DFT results

RbSeO3F (Pnma) by r²SCAN => hole effective mass along the b axis 14 m₀, a-axis hole effective mass 19 m₀, effective hole mass along the crystallographic c axis 21 m₀
CsAg2MoBr8 (P-1) by r2SCAN+U+rVV10 => hole effective mass at 9 degrees from the crystallographic a direction 1.5 m₀, effective mass of holes at 15° to the b-axis 3.0 m₀, hole effective mass at 11 degrees from the direction perpendicular to the ab plane 15 m₀
K2RaIrO4 (I-4m2) by r²SCAN => in-plane (ab) hole effective mass 5.5 m₀, effective hole mass along the crystallographic c axis 30 m₀
CuGa(SO4)2 (C2/m) by r²SCAN => hole effective mass along the b axis 6.8 m₀, [101] hole mass 22 m₀, hole mass along an axis tilted 6° from [10−1] 46 m₀
BaSb2Te4 (Fdd2) by r2SCAN+rVV10 => effective hole mass along the crystallographic c axis 0.80 m₀, hole effective mass along the b axis 1.3 m₀, a-axis hole effective mass 1.7 m₀
BaUO4 (Pbcm) by r²SCAN => hole effective mass along the b axis 1.6 m₀, effective hole mass along the crystallographic c axis 3.0 m₀, a-axis hole effective mass 7.5 m₀
N2S4O2 (P-1) by r2SCAN+rVV10 => hole effective mass at 7 degrees from the crystallographic a direction 2.7 m₀, effective mass of holes at 18° to the b-axis 7.2 m₀, hole effective mass at 12 degrees from the direction perpendicular to the ab plane 21 m₀
Tl2ScInF6 (R-3) by r²SCAN => in-plane (ab) hole effective mass 2.8 m₀, effective hole mass along the crystallographic c axis 1.8 m₀
C4H8CdO6 (P2_1/c) by r2SCAN+rVV10 => hole effective mass mh* at 4° from [001] 3.5 m₀, hole effective mass along the b axis 8.1 m₀, hole mass 4° off the bc-plane normal 16 m₀
ScP3O9 (Cc) by r²SCAN => hole mass 15° off the bc-plane normal 3.1 m₀, hole effective mass mh* at 15° from [001] 6.2 m₀, hole effective mass along the b axis 23 m₀
olivine-type NaTbGeO4 by r²SCAN => hole effective mass along the b axis 1.4 m₀, effective hole mass along the crystallographic c axis 4.6 m₀
K3Ba2TcO6 (C2/m) by r²SCAN => a-axis hole effective mass 2.7 m₀, hole effective mass along the b axis 7.1 m₀
FeAs2O4 (P4_2/mbc) by r2SCAN+U => effective hole mass along the crystallographic c axis 32 m₀
BiCrSbO6 (P4_2nm) by r2SCAN+U => in-plane (ab) hole effective mass 2.7 m₀, effective hole mass along the crystallographic c axis 4.1 m₀
Sr2FeWO6 (P-1) by r2SCAN+U => hole mass along an axis tilted 10° from [011] 8.3 m₀, hole effective mass at 9 degrees from the crystallographic a direction 23 m₀
C10H6Br4Cl2HgN2 (P-4b2) by r2SCAN+rVV10 => in-plane (ab) hole effective mass 32 m₀, effective hole mass along the crystallographic c axis 2.8 m₀